Simulation summary

DFT (PBE) run on rhombohedral lanthanum iron oxide, (0001) plane strained biaxially by -4.5% finished: average electron effective mass = 0.93 mₑ
DFT (PBE) run on (101) RePt surface (Pmma) finished: surface energy per unit area = 2.59 J/m2
DFT (PBEsol) run on CdIrSi3 (I4mm) finished: N(E) within ~0.2 eV of EF = 0.381 states/eV per atom, isotropically averaged Drude plasma energy = 5.419 eV, ab-plane unscreened plasma frequency = 5.903 eV, Drude plasma frequency for light polarized along c = 4.290 eV, ⟨ρλ⟩ (orientational average) = 12.04 10⁻¹⁶ Ω m², ab-plane ρ × λ = 10.49 10⁻¹⁶ Ω m²
DD-r²SCANH with spin-orbit coupling run on Ba₃Sc₂O₅Cl₂ (I4/mmm) finished: calculated Eg = 6.27 eV
DFT (PBE) run on Ba2NiCl6 (Fm-3m) finished: magnetic moment = 0.00 μB per atom
DFT (PBEsol) run on (001) HfZr₂N₃ surface (Immm), 4.8 Å slab finished: mean nearest-neighbor separation = 2.198 Å, distance between the top and bottom atomic planes of the slab = 3.030 Å, min. internuclear distance = 2.190 Å
DFT (r2SCAN) run on Zn₂Be₃Si₅N₁₀ (P1) finished: mass density = 3.99 g cm⁻³, formation energy ΔEcp relative to the most competing phases = 49 meV/atom, cohesive energy = 5.46 eV atom⁻¹
DFT (r2SCAN) run on Sr₂RhO₄ (distrontium rhodate) (Cmce) finished: mean energy of the filled oxygen p states = -3.01 eV
DFT (r2SCAN) run on wurtzite AlN (P63mc), neutral Al vacancy, 36-atom cell finished: calculated largest energy gap near the Fermi level = 3.287 eV, calculated energy of the lowest unoccupied state relative to the highest occupied state = 0.485 eV; vs experimental value: undoped AlN (P63mc): band gap = 6.1 eV
rigid-ion Morse (force field) run on (112̄0) 2H-copper scandium oxide surface (P6₃/mmc), 8.0 Å slab finished: surface energy per unit area = 1.18 J/m2
optB86b-vdW run on W₃Nb₂ (R3̄m) finished: N(E) within ~0.2 eV of EF = 0.468 states/eV per atom
r²SCAN+rVV10 run on PtAl₂Br₈ (C2/m) finished: magnetic moment = 0.00 μB per atom
DFT (r2SCAN) run on Na2CrS2 (Ibam) finished: magnetic moment = 0.00 μB per atom
DFT (PBEsol) run on TaW₂Cu (F4̄3m) finished: E_form = 0.25 eV atom⁻¹
DFT (PBE) run on WMoGe₂Si₂ (P4/mmm) finished: volume = 14.5 Å³ per atom
DFT (r2SCAN) run on GdRh₃B₂ (P6/mmm) finished: shear elastic modulus = 68.5 GPa, E-modulus = 186 GPa
DFT (r2SCAN) run on K₂TcH₉ (R32) finished: mass density = 1.79 g cm⁻³, formation energy ΔEcp relative to the most competing phases = 20 meV/atom, cohesive energy = 2.68 eV atom⁻¹
DFT (r2SCAN) run on Ba₂CaTi₃O₉ (Amm2) finished: E_form = -3.40 eV atom⁻¹
DFT (r2SCAN) run on Au₂ZrAl (Fm3̄m) finished: mass density = 11.78 g cm⁻³, formation energy ΔEcp relative to the most competing phases = 39 meV/atom, cohesive energy = 4.61 eV atom⁻¹, DOS at the Fermi level = 0.30 per eV per atom
DFT (PBEsol) run on CuBeSe₂ (P4̄m2) finished: phonon-limited resistivity along the most conductive direction at 300 K = 27.18 μΩ cm, electrical resistivity anisotropy ratio (max/min) = 2.35, phonon-limited electrical resistivity at 77 K from the Ziman formula = 6.14 μΩ cm, phonon-limited (1/ρ)(dρ/dT) at T = 300 K = 0.37 % per K, electron mean free time in the Drude model at 300 K = 13.4 fs, unscreened plasma energy ħω_p calculated with the PBEsol functional = 3.30 eV
phonons at Γ and the response to a field (r²SCAN) run on GaPN₂ (Cc) finished: relative permittivity εr (static, AMSET input) = 8.8, effective POP energy = 66 meV
DFT (PBE) run on ScHfRhPt (F4̄3m) finished: E_form = -0.99 eV atom⁻¹
DFT (r2SCAN) run on HfNbF₆ (Fm3̄m) finished: max. atomic moment = 1.58 μB, spontaneous magnetization = 0.00 T, energy by which FM order is favored over the best competing order = -10 meV per magnetic atom
PET-OMat-S (machine-learned potential) run on TiNbAl2 (I4/mmm) finished: elastic stiffness c44 = 117.1 GPa, ν_VRH = 0.278